Simulation summary

When a neutral Cl vacancy (site 1 of 2) in rhombohedral Na$_2$PbCdCl$_6$ [R3] (30-atom simulation cell) is calculated with r2SCAN+rVV10, the total magnetic moment per cell is 1 μB and the largest local magnetic moment (spin contribution) is 0.273 μB.

We ran r2SCAN meta-GGA on monoclinic Ba$_4$Pt$_2$Ag$_5$ [P2/m] and found that its imaginary dielectric function ε$_2$ (interband only) at 3 eV is 7.5 and its imaginary dielectric function ε$_2$ (interband only) at 5 eV is 4.4.

When trigonal Ag$_6$Mo$_2$O$_7$ClF$_3$ [P3m1] is calculated with r2SCAN meta-GGA (remark: signs depend on the cell's orientation), the piezoelectric modulus e$_{15}$ is -0.16 C m⁻², the piezoelectric modulus e$_{22}$ is 0.01 C m⁻², the piezoelectric modulus e$_{31}$ is 0.03 C m⁻² and the piezoelectric modulus e$_{33}$ is 0.04 C m⁻².

When AcO<sub>20</sub>Pa<sub>9</sub> [P-1, #2] is calculated with r2SCAN meta-GGA, the magnetic moment is 0.27 Bohr magnetons per atom.

When tetragonal CuZn$_2$InSe$_4$ [I$\bar{4}$2m] is calculated with r2SCAN meta-GGA, the highest polar LO phonon frequency is 234 cm⁻¹.

We ran r2SCAN + spin-orbit coupling on orthorhombic Nb$_2$Co$_7$ [Fmmm] and found that its m$_{orb}$(Nb) for M ∥ b is -0.007 μB and its μ$_{orb}$ of Nb (spins ∥ c) is -0.014 μB.

When β-SrAl$_2$O$_4$ [P6$_3$] is calculated with r2SCAN meta-GGA, the mean Sr Bader volume is 17.9 Å³, the mean Al Bader volume is 3.5 Å³ and the mean O Bader volume is 17.8 Å³.

When the Ti–vacancy complex (Ti$_{Si}$–V$_{Si}$) in 4H-SiC [P6$_3$mc] is calculated with HSE06 hybrid DFT (remark: Ti_Si–v_Si(-4) may not be converged; Ti_Si–v_Si can rearrange into a lower defect), the (3−/4−) defect level above the top of the valence band is 3.03 eV and the (3−/4−) defect level below the bottom of the conduction band is 0.11 eV.

We ran r2SCAN meta-GGA on tetragonal Sc$_2$NiSi$_2$ [P4/mbm] and found that its V$_{zz}$(Sc) is -1.90 ×10²¹ V/m², its η$_Q$(Sc) is 0.02, its absolute value of eQV_zz/h at the scandium nucleus is 10.1 MHz, its Sc NQR frequency ν$_{NQR}$ (highest line) is 2.17 MHz, its V$_{zz}$(Ni) is -6.49 ×10²¹ V/m² and its η$_Q$(Ni) is 0.00.

When monoclinic SrCo$_2$O$_4$ [P2$_1$/m] is calculated with r2SCAN+U, the band gap pressure coefficient is 6.7 meV/GPa, the calculated bandgap volume deformation potential α$_V$ is -1.12 eV, the calculated direct band gap deformation potential ∂E$_g$,dir/∂ln V is -1.12 eV and the bulk modulus is 168 GPa.

When tetragonal MnCo$_2$Sn [P4/mmm] is calculated with r2SCAN meta-GGA, the DOS within ~0.4 eV of E$_F$ is 0.742 states/eV per atom, the spin polarization ratio near the Fermi energy is -13.09 %, the Hill shear modulus is 88.94 GPa, the Young's modulus E in the Hill approximation is 223.1 GPa, the C11 is 282.8 GPa and the C12 is 68.10 GPa.

We ran r2SCAN meta-GGA on tetragonal La$_5$Ga$_2$Al [I4/mcm] and found that its magnetic moment is 0.17 Bohr magnetons per atom.

When monoclinic C$_4$H$_{16}$Cl$_2$N$_2$O$_{10}$ [P2$_1$/c] is calculated with r2SCAN+rVV10, the electron effective mass m* is 0.85 m0.

We ran HSE06+D3 on monoclinic C$_2$As$_2$F$_{12}$N$_2$Te$_4$ [P2$_1$/c] (under an applied pressure of 1 GPa) (remark: doubtful) and found that its electron effective mass m* is 2.41 m0.

When amorphous 74ZnO-26HfO$_2$ (mol%) is calculated with r2SCAN with HSE06's shift (remark: a learned potential made the glass), the n at 633 nm is 2.018.

We ran r2SCAN meta-GGA on Rh4BeSi2 [Pnma] and found that its Δω = ω(compressed) − ω$_0$ of the highest Raman-active mode at 1% linear compression is 22.3 cm⁻¹.